beryllium aluminum boride BeAlB (F-43m, No. 216) | r2SCAN, for the best-conducting or the mean polarisation | threshold energy for interband transitions to give ε″ = 1 (most conductive or averaged polarisation): 2.59 eV
strontium aluminum silicide SrAlSi (P-6m2, No. 187) | r2SCAN, for the best-conducting or the mean polarisation | threshold energy for interband transitions to give ε″ = 1 (most conductive or averaged polarisation): 0.80 eV | lowest plasmon energy for the electric field along the most conductive direction or averaged over directions: 12.64 eV
Au3 B1 H4 K2 (P3, No. 143) | r2SCAN+rVV10, for the best-conducting or the mean polarisation | threshold energy for interband transitions to give ε″ = 1 (most conductive or averaged polarisation): 1.64 eV | lowest plasmon energy for the electric field along the most conductive direction or averaged over directions: 3.99 eV